Simulation summary

Compound  Symmetry  Functional  Remark  Energy relative to the I4mm ordering [meV per atom]
InGaAlSb3  Pm, No. 6  DFT-r2SCAN  doubtful: it includes the strain energy of another functional's geometry  -1.246